DFT results

With SCAN, we obtain for V6O13 (vanadium oxide) in C2/m a V spin moment of 0.75 μB and an O spin moment of 0.14 μB.
Measurements on V2O3 (R-3c) find an ordered moment of 1.2 μB (for V). Calculations on corundum-type V2O3 with B3LYP yield a V spin moment of 1.48 μB.
Calculations on VCl3 (vanadium chloride) in R-3 with DFT (LDA) yield a V spin moment of 1.60 μB.